DFT results

With r2SCAN, against HSE06's band edges, we obtain for interstitial H (H_i) in enargite-type Cu3PSe4 a donor level below the CBM of 0.52 eV, an acceptor transition level relative to the valence band maximum of 0.54 eV, a deepest defect level measured from the nearest band edge of 0.52 eV and a formation energy of interstitial H⁺ with the Fermi level at the valence band maximum (H2 gas reference) of 1.26 eV. With r2SCAN, against HSE06's band edges, we obtain for interstitial H (H_i) in monoclinic YBO3 a donor level below the CBM of 3.06 eV, an acceptor transition level relative to the valence band maximum of 4.13 eV, a deepest defect level measured from the nearest band edge of 3.06 eV and a formation energy of interstitial H⁺ with the Fermi level at the valence band maximum (H2 gas reference) of -1.82 eV. Calculations on interstitial Cu (Cu_i) in rhombohedral MgZrO3 (R3c) with r2SCAN, against HSE06's band edges yield a donor level below the CBM of 1.10 eV and a deepest defect level measured from the nearest band edge of 2.76 eV. Calculations on interstitial Cl (Cl_i) in tetragonal ordered Mg0.25Hg0.25Zn0.5Se (I-42m) with r2SCAN+rVV10, against HSE06's band edges yield a donor level below the CBM of 0.50 eV, an acceptor transition level relative to the valence band maximum of 1.48 eV and a deepest defect level measured from the nearest band edge of 0.50 eV. Calculations on interstitial H in Cu2ZnSiS4 (Pmn21) with r2SCAN, against HSE06's band edges yield a donor level below the CBM of 1.53 eV, a deepest defect level measured from the nearest band edge of 1.14 eV, an acceptor transition level relative to the valence band maximum of 1.14 eV and a formation energy of H_i⁺ at the VBM of 1.00 eV. Calculations on interstitial H (H_i) in 2H-LiNbSe2 (P6_3/mmc) with r2SCAN, against HSE06's band edges yield a donor level below the CBM of 0.19 eV, a deepest defect level measured from the nearest band edge of 0.19 eV and a formation energy of H_i⁺ at the VBM of 0.85 eV. Calculations on N on the S site (N_S) in cubic In4GeS4 (Pa-3) with r2SCAN, against HSE06's band edges yield a donor level below the CBM of 1.91 eV, an acceptor transition level relative to the valence band maximum of 1.13 eV and a deepest defect level measured from the nearest band edge of 0.89 eV. With r2SCAN, against HSE06's band edges, we obtain for Mn on Zn's site in LiNbO3-type ZnSnO3 (R3c) a donor level below the CBM of 0.46 eV and a deepest defect level measured from the nearest band edge of 0.89 eV. Calculations on interstitial H (H_i) in orthorhombic ZnBeTe2 (Cmmm) with r2SCAN, against HSE06's band edges yield a donor level below the CBM of 1.43 eV, a deepest defect level measured from the nearest band edge of 0.70 eV, an acceptor transition level relative to the valence band maximum of 0.70 eV and a formation energy of H_i⁺ at the VBM of 1.14 eV. With r2SCAN, against HSE06's band edges, we obtain for Fe on the Ga site (Fe_Ga) in tetragonal Zn2GaPN4 (I-4) a donor level below the CBM of 3.26 eV, an acceptor transition level relative to the valence band maximum of 2.84 eV, a deepest defect level measured from the nearest band edge of 1.04 eV, a defect-related photoluminescence (PL) peak energy of 2.38 eV and a classical barrier for nonradiative carrier capture of 3.13 eV. Calculations on interstitial Au (Au_i) in 2H-SiC (P6_3mc) with r2SCAN, against HSE06's band edges yield a donor level below the CBM of 1.21 eV, an acceptor transition level relative to the valence band maximum of 2.52 eV and a deepest defect level measured from the nearest band edge of 1.21 eV. With r2SCAN, against HSE06's band edges, we obtain for interstitial H (H_i) in trigonal Mg3P2 (P-3m1) a donor level below the CBM of 0.84 eV, a deepest defect level measured from the nearest band edge of 0.84 eV, an acceptor transition level relative to the valence band maximum of 1.02 eV and a formation energy of H_i⁺ at the VBM of 0.77 eV. With r2SCAN, against HSE06's band edges, we obtain for N on the O site (N_O) in sapphire (Al2O3) a donor level below the CBM of 6.69 eV, a deepest defect level measured from the nearest band edge of 3.16 eV, an acceptor transition level relative to the valence band maximum of 3.16 eV, a classical barrier for nonradiative carrier capture of 2.30 eV and an acceptor-related emission peak energy of 3.56 eV. Calculations on Cr on the Cd site (Cr_Cd) in trigonal Cd3Te2S (P3m1) with r2SCAN+rVV10, against HSE06's band edges yield a donor level below the CBM of 0.52 eV and a deepest defect level measured from the nearest band edge of 0.48 eV. With r2SCAN+rVV10, against HSE06's band edges, we obtain for interstitial N (N_i) in cubic ordered In0.75Ga0.25Sb (P-43m) a donor level below the CBM of 0.23 eV and a deepest defect level measured from the nearest band edge of 0.17 eV. Calculations on Sn on the Sc site (Sn_Sc) in monoclinic Sr2Sc2O5 (C2/m) with r2SCAN, against HSE06's band edges yield a donor level below the CBM of 1.61 eV, an acceptor transition level relative to the valence band maximum of 3.65 eV, a deepest defect level measured from the nearest band edge of 1.61 eV, a defect-related photoluminescence (PL) peak energy of 2.18 eV and a classical barrier for nonradiative carrier capture of 0.95 eV.